{"formula": "CaC2O4N4H6", "sg": "P21/c", "xc": "r2SCAN+rVV10", "N–H nearest-neighbor distance [Å]": 1.02, "C–O nearest-neighbor distance [Å]": 1.26, "Ca–O nearest-neighbor distance [Å]": 2.24}
{"formula": "CsCl-type strontium monoxide", "xc": "DFT (r2SCAN)", "Sr–O nearest-neighbor distance [Å]": 2.69}
{"formula": "Mo6 Nb1", "sg": "R-3m", "xc": "DFT (r2SCAN)", "shortest Mo–Mo bond length [Å]": 2.70, "Nb–Mo nearest-neighbor distance [Å]": 2.75}
{"formula": "CrSbSe", "sg": "P21/c", "xc": "DFT (r2SCAN)", "Cr–Se nearest-neighbor distance [Å]": 2.56, "Sb–Se nearest-neighbor distance [Å]": 2.68}
{"formula": "Au10 Mg6 Zn1", "sg": "P-31m", "xc": "DFT (r2SCAN)", "Mg–Au nearest-neighbor distance [Å]": 2.71, "shortest Au–Au bond length [Å]": 2.74, "Au–Zn nearest-neighbor distance [Å]": 2.74}
{"formula": "Fe1 Li2 O6 Te1", "sg": "P1", "xc": "r2SCAN+U", "Fe–O nearest-neighbor distance [Å]": 1.85, "Te–O nearest-neighbor distance [Å]": 1.87, "Li–O nearest-neighbor distance [Å]": 1.94}
{"formula": "Al3 Ir2 Mg1", "sg": "Cmmm", "xc": "DFT (r2SCAN)", "Ir–Al nearest-neighbor distance [Å]": 2.52, "Mg–Ir nearest-neighbor distance [Å]": 2.75}
{"formula": "Mg4 Nb1 Pt5", "sg": "P4/mmm", "xc": "DFT (r2SCAN)", "Mg–Pt nearest-neighbor distance [Å]": 2.72, "Nb–Pt nearest-neighbor distance [Å]": 2.81}